Calculated properties

Calculations on Fe₅Rh₆Pt (Cmmm) with r²SCAN yield an energy above hull of 37 meV/atom, a cohesive energy of 5.32 eV/atom, a states at Fermi level of 0.50 per eV per atom, an unenhanced Sommerfeld coefficient of 14.0 mJ/(mol K²), a density of 11.03 g/cm³ and a formation energy with spin-orbit coupling of -0.184 eV/atom.
Calculations on Pt₇InSb₂ (I4/mmm) with r²SCAN yield an energy above hull of 13 meV/atom, a cohesive energy of 5.10 eV/atom, a states at Fermi level of 0.29 per eV per atom, an unenhanced Sommerfeld coefficient of 6.7 mJ/(mol K²), a density of 15.85 g/cm³ and a formation energy with spin-orbit coupling of -0.330 eV/atom.
Calculations on SrNi2Sn (R-3m) with r²SCAN yield an energy above hull of 76 meV/atom, a cohesive energy of 3.91 eV/atom, a states at Fermi level of 0.56 per eV per atom, an unenhanced Sommerfeld coefficient of 5.32 mJ/(mol K²), a density of 6.23 g/cm³ and a formation energy with spin-orbit coupling of -0.322 eV/atom.
Calculations on CsCl-type neptunium monoarsenide (NpAs) with r²SCAN yield an energy above hull of 357 meV/atom, a cohesive energy of 4.64 eV/atom, a states at Fermi level of 0.89 per eV per atom, an unenhanced Sommerfeld coefficient of 4.22 mJ/(mol K²), a density of 11.27 g/cm³ and a formation energy with spin-orbit coupling of -0.977 eV/atom.
With r2SCAN+U, we obtain for Ba₂Cu₂SbO₆ (C2/m) an energy above hull of 69 meV/atom, a states at Fermi level of 0.33 per eV per atom, an unenhanced Sommerfeld coefficient of 8.6 mJ/(mol K²), a density of 6.36 g/cm³ and a formation energy with spin-orbit coupling of -1.909 eV/atom.
With r²SCAN, we obtain for MnTi₄N₅ (I4/mmm) an energy above hull of 14 meV/atom, a cohesive energy of 6.25 eV/atom, a states at Fermi level of 0.36 per eV per atom, an unenhanced Sommerfeld coefficient of 8.5 mJ/(mol K²) and a density of 5.55 g/cm³.
With r²SCAN, we obtain for ZrVRh6 (P4/mmm) an energy above hull of 3 meV/atom, a cohesive energy of 5.95 eV/atom, a states at Fermi level of 0.61 per eV per atom, an unenhanced Sommerfeld coefficient of 11.44 mJ/(mol K²) and a density of 11.02 g/cm³.
Calculations on Ti2NiZn (P4/mmm) with r²SCAN yield an energy above hull of 43 meV/atom, a cohesive energy of 4.16 eV/atom, a states at Fermi level of 0.48 per eV per atom, an unenhanced Sommerfeld coefficient of 4.48 mJ/(mol K²) and a density of 6.31 g/cm³.